First-principles data

SnAg2AsSe4 (#1); DFT (r2SCAN); closest As–Se contact distance 2.45 Å; closest Ag–Se contact distance 2.66 Å; closest Sn–Se contact distance 2.70 Å
Hf4Mo2C3As3 (C2/c); DFT (r2SCAN); density of electronic states at εF 0.27 per eV per atom
LiBa4CuO10C2 (#121); DFT (r2SCAN) (remark: signs depend on the cell's orientation); ionic contribution to the Pockels coefficient r41 -2.93 pm/V; ionic contribution to the Pockels coefficient r63 -0.51 pm/V
Zn2Pt3Ti (#123); DFT (r2SCAN); largest on-site spin moment (sphere-integrated) 0.62 Bohr magnetons
Ga2ZnPdMg (#11); DFT (r2SCAN); CIE 1976 lightness 83; CIELAB red-green coordinate a* 3; colour coordinate b* -3; metric chroma C*ab 4
Pb2SrBr6 (#12); r2SCAN+rVV10; E_above_hull 30 meV atom⁻¹; cohesion energy 3.37 eV/atom; D_calc 5.22 g/cm³; E_form (SOC) -1.416 eV/atom
Rh2MgGe2 (#11); DFT (r2SCAN); free-carrier plasma frequency 3.50 eV; rms electron group velocity at EF 4.15 ×10⁵ m/s; resistivity–mean free path product (ρλ) 18.1 ×10⁻¹⁶ Ω m²; minimum unscreened plasma frequency 2.86 eV; maximum plasma frequency 4.12 eV; product of resistivity and electron mean free path along the most favourable axis 12.8 ×10⁻¹⁶ Ω m²
MoTa2Se2S4 (#156); hybrid DFT (HSE06); largest magnitude of the magnetisation integrated over one Ta-centred atomic sphere 0.38 Bohr magnetons
a-Hf20.5Ta11O68.5; r2SCAN+rVV10 (remark: a learned potential made the glass; this method failed its lab check; its conductivities tend to be low); Allen–Feldman (AF) thermal conductivity at T = 300 K 0.817 W/(m·K); Dth at 300 K 0.328 mm²/s
Bi4Sb3Te(10-1) surface (#6), terminated by 2 Bi over SbTe; r2SCAN+rVV10; E_vac − EF 4.1 eV
ScHoS3 (#62); DFT (r2SCAN) (remark: without LO-TO splitting); highest phonon wavenumber at q = 0 (without LO–TO splitting) 362 cm⁻¹
Cr4ZnCuSe8(111) surface (#216), terminated by Cr over Cu; DFT (r2SCAN); E_vac − EF 3.9 eV